First-principles data

Cu₆FeGeS₈ (F4̄3m) by PET-OMat-S (machine-learned potential) -> unit cell volume 1151 Å³, number of atoms in the cell 64
RbLiNa₂SeS (Imm2) by hybrid DFT (HSE06) -> unit cell volume 643.7 Å³, number of atoms in the cell 24